Computed values

Formula; Symmetry; Method; Result
C16H13F6N5O; P1; r²SCAN+rVV10; "unit cell volume 380.5 Å³; number of formula units Z 1"
TlOCl; Pmmn; LDA; "conventional cell volume 120.3 Å³; number of atoms in the cell 6"
In5GaAs2P4; C2; HISS; "unit cell volume 602.4 Å³; number of formula units Z 2"
ZrMoN2; P-6m2; PBE; "volume of the unit cell 44.17 Å³; number of atoms in the cell 4"
Pt2CuAl; P4mm; PET-MAD-S 1.6 (machine-learned potential); volume of the conventional unit cell (Z = 1) 57.50 Å³
MoRu3Al2; P4/mmm; SG4; unit cell volume (6 atoms) 81.64 Å³
LiVTe2; P63/mmc; PET-OMAD-S (machine-learned potential); "volume of the unit cell 166.0 Å³; number of atoms in the cell 8"
Hf2PtS4Se2; P-3m1; rev-vdW-DF2; "volume of the conventional unit cell (Z = 1) 195.6 Å³; volume per atom 21.73 Å³"
HfTa7; P4/mmm; r2SCAN; "cell volume 148.2 Å³; number of formula units Z 1"
TiCu2Au3; P4/mmm; r2SCAN; "volume of the unit cell (Z = 1) 91.92 Å³; volume per atom 15.32 Å³"
PtNiGeSi; Pmc21; PBEsol; "unit cell volume 112.2 Å³; number of formula units Z 2; volume per atom 14.03 Å³"
YInGaP3; C2/m; PET-OMat-S (machine-learned potential); "unit-cell volume 498.1 Å³; number of formula units Z 4"
CuO; F-43m; PBEsol; "cell volume V 88.09 Å³; number of formula units Z 4"
Ba2Sr3InAl5; P-6m2; r2SCAN; "cell volume V (11 atoms) 337.1 Å³; volume per atom 30.65 Å³"
ZrPdPt4; C2/m; r2SCAN; "unit cell volume 192.0 Å³; number of formula units Z 2"
KBeP; P-6m2; HSEsol; "conventional cell volume 60.99 Å³; number of formula units Z 1"
Cu6TiGeSe8; F-43m; r2SCAN; volume of the conventional unit cell (64 atoms) 1361 Å³
Hf2Ni2AlAs; I-42d; HSE06; "unit cell volume (Z = 4) 400.1 Å³; volume per atom 16.67 Å³"
HgZn3S2Te2; P3m1; PET-OMat-S (machine-learned potential); volume of the conventional unit cell (8 atoms) 210.9 Å³
CuHfTiP3; Pmm2; LDA; "cell volume V 88.05 Å³; number of formula units Z 1"
TiNb2Ru4Al; R-3m; r2SCAN; "volume of the unit cell (hexagonal axes) 355.6 Å³; number of atoms in the cell 24"
Sr2CaAg; P4mm; r2SCAN; "unit cell volume 156.0 Å³; number of formula units Z 1"
Sr4GeSeBr2; P2/m; PBEsol; "unit cell volume 259.0 Å³; number of atoms in the cell 8; volume per atom 32.37 Å³"
NaCd4P3; R-3m; PBEsol; "unit cell volume (hexagonal axes) 530.7 Å³; number of atoms in the cell 24; volume per atom 22.11 Å³"